Calculated properties

Compound  Space group  Theory  Result
Sn3SiGe5C9  P31m, No. 157  DFT-PBEsol  cell volume (Z = 1) 235.6 Å³
B2O3-I  -  r2SCAN+U  cell volume (15 atoms) 137.4 Å³